r2SCAN meta-GGA gives Zn$_{4}$Al$_{3}$ (space group C2/m, monoclinic) a width of the hyperbolic frequency range of 0.00 eV and an average imaginary part of the interband relative permittivity (800–2500 nm) of 85.
r²SCAN+rVV10 gives BaAl (space group R-3m) a width of the hyperbolic frequency range of 0.00 eV and an average imaginary part of the interband relative permittivity (800–2500 nm) of 21.
r2SCAN meta-GGA predicts that SrCu$_{2}$Zn$_{2}$ (space group C2/c, monoclinic) has a width of the hyperbolic frequency range of 0.00 eV and an average imaginary part of the interband relative permittivity (800–2500 nm) of 46.
r2SCAN meta-GGA predicts that YPdIn$_{5}$ (space group P4/mmm, tetragonal) has a width of the hyperbolic frequency range of 0.00 eV and an average imaginary part of the interband relative permittivity (800–2500 nm) of 32.
r2SCAN meta-GGA gives Zr$_{2}$PtGa (space group P2$_{1}$/m, monoclinic) a width of the hyperbolic frequency range of 0.00 eV and an average imaginary part of the interband relative permittivity (800–2500 nm) of 37.
r2SCAN meta-GGA gives La3Sc (space group I4/mmm) a width of the hyperbolic frequency range of 0.00 eV and an average imaginary part of the interband relative permittivity (800–2500 nm) of 60.
r2SCAN meta-GGA gives Ca3Ru2Ge7 (space group Cmmm) a width of the hyperbolic frequency range of 0.00 eV and an average imaginary part of the interband relative permittivity (800–2500 nm) of 38.
r2SCAN meta-GGA gives Hf$_{2}$ZrIrN (space group Cmcm, orthorhombic) a width of the hyperbolic frequency range of 0.00 eV and an average imaginary part of the interband relative permittivity (800–2500 nm) of 33.
r2SCAN meta-GGA gives Ca$_{4}$CuZn$_{3}$ (space group Pmm2, orthorhombic) a width of the hyperbolic frequency range of 0.00 eV and an average imaginary part of the interband relative permittivity (800–2500 nm) of 30.
r2SCAN meta-GGA gives Ba$_{2}$Pd$_{2}$In$_{3}$ (space group C2/m, monoclinic) a width of the hyperbolic frequency range of 0.00 eV and an average imaginary part of the interband relative permittivity (800–2500 nm) of 30.
r2SCAN meta-GGA gives BaCa$_{3}$Al$_{8}$ (space group P3m1, trigonal) a width of the hyperbolic frequency range of 0.00 eV and an average imaginary part of the interband relative permittivity (800–2500 nm) of 46.
r2SCAN meta-GGA predicts that LaCoSn$_{3}$ (space group I4mm, tetragonal) has a width of the hyperbolic frequency range of 0.00 eV and an average imaginary part of the interband relative permittivity (800–2500 nm) of 35.
r2SCAN meta-GGA gives ScPtZn (space group Cmcm, orthorhombic) a width of the hyperbolic frequency range of 0.00 eV and an average imaginary part of the interband relative permittivity (800–2500 nm) of 30.
r2SCAN meta-GGA predicts that Zr$_{2}$Nb$_{2}$Rh (space group I4/mmm, tetragonal) has a width of the hyperbolic frequency range of 0.00 eV and an average imaginary part of the interband relative permittivity (800–2500 nm) of 57.
r2SCAN meta-GGA predicts that Ni$_{7}$GeSi$_{2}$ (space group I4/mmm, tetragonal) has a width of the hyperbolic frequency range of 0.00 eV and an average imaginary part of the interband relative permittivity (800–2500 nm) of 43.
r2SCAN meta-GGA predicts that SrPt$_{2}$Al (space group Pnma, orthorhombic) has a width of the hyperbolic frequency range of 0.00 eV and an average imaginary part of the interband relative permittivity (800–2500 nm) of 33.
r2SCAN meta-GGA predicts that AgCu$_{2}$GeS$_{4}$ (space group I$\bar{4}$2m, tetragonal) has a width of the hyperbolic frequency range of 0.00 eV and an average imaginary part of the interband relative permittivity (800–2500 nm) of 4.7.
r2SCAN meta-GGA gives PdIn$_{8}$Sn$_{2}$ (space group C2/m, monoclinic) a width of the hyperbolic frequency range of 0.00 eV and an average imaginary part of the interband relative permittivity (800–2500 nm) of 78.
r2SCAN meta-GGA gives CaNiZn (space group Pnma, orthorhombic) a width of the hyperbolic frequency range of 0.00 eV and an average imaginary part of the interband relative permittivity (800–2500 nm) of 35.
r2SCAN meta-GGA predicts that Sc$_{5}$Cu$_{2}$Bi (space group I4/mcm, tetragonal) has a width of the hyperbolic frequency range of 0.00 eV and an average imaginary part of the interband relative permittivity (800–2500 nm) of 36.
r2SCAN meta-GGA gives Ca$_{2}$Rh$_{5}$AgSi$_{2}$ (space group P4/mbm, tetragonal) a width of the hyperbolic frequency range of 0.00 eV and an average imaginary part of the interband relative permittivity (800–2500 nm) of 26.
r2SCAN meta-GGA predicts that Mo$_{2}$Rh$_{9}$Cu (space group P4/mmm, tetragonal) has a width of the hyperbolic frequency range of 0.00 eV and an average imaginary part of the interband relative permittivity (800–2500 nm) of 83.
r2SCAN meta-GGA predicts that La$_{2}$Ni$_{3}$PdGa$_{2}$ (space group P3m1, trigonal) has a width of the hyperbolic frequency range of 0.00 eV and an average imaginary part of the interband relative permittivity (800–2500 nm) of 27.
r2SCAN meta-GGA gives Ca$_{7}$Pd$_{2}$Ag$_{2}$ (space group Imm2, orthorhombic) a width of the hyperbolic frequency range of 0.00 eV and an average imaginary part of the interband relative permittivity (800–2500 nm) of 36.
r2SCAN meta-GGA predicts that Zr2Ti2In (space group I4/mmm) has a width of the hyperbolic frequency range of 0.00 eV and an average imaginary part of the interband relative permittivity (800–2500 nm) of 37.
r2SCAN meta-GGA predicts that Mg$_{3}$Au$_{3}$Ga$_{2}$ (space group C2/m, monoclinic) has a width of the hyperbolic frequency range of 0.00 eV and an average imaginary part of the interband relative permittivity (800–2500 nm) of 62.
r2SCAN meta-GGA predicts that TlRhPaS$_{3}$ (space group Cmcm, orthorhombic) has a width of the hyperbolic frequency range of 0.19 eV and an average imaginary part of the interband relative permittivity (800–2500 nm) of 7.0.
r2SCAN meta-GGA predicts that SrCaSi$_{4}$ (space group I$\bar{4}$m2, tetragonal) has a width of the hyperbolic frequency range of 0.00 eV and an average imaginary part of the interband relative permittivity (800–2500 nm) of 34.
r2SCAN meta-GGA gives AgGaSn3 (space group C2/m) a width of the hyperbolic frequency range of 0.00 eV and an average imaginary part of the interband relative permittivity (800–2500 nm) of 68.
r2SCAN meta-GGA predicts that YNi$_{2}$Si$_{2}$ (space group I4/mmm, tetragonal) has a width of the hyperbolic frequency range of 0.00 eV and an average imaginary part of the interband relative permittivity (800–2500 nm) of 27.
r2SCAN meta-GGA gives SrAu$_{7}$In$_{2}$Si$_{2}$ (space group C2/m, monoclinic) a width of the hyperbolic frequency range of 0.00 eV and an average imaginary part of the interband relative permittivity (800–2500 nm) of 39.
r2SCAN meta-GGA predicts that Y2Au2Sn (space group P4/mbm) has a width of the hyperbolic frequency range of 0.00 eV and an average imaginary part of the interband relative permittivity (800–2500 nm) of 35.